Computed values

Calculations on copper gallium selenide (CuGaSe₂) (P4/mmm) with SevenNet-0 (machine-learned potential) yield a unit cell volume of 75.13 Å³ and a number of formula units Z of 1.
With SevenNet-0 (machine-learned potential), we obtain for delafossite AgInO2 (R-3m) a unit cell volume (hexagonal axes, Z = 3) of 185.1 Å³ and a volume per atom of 15.43 Å³.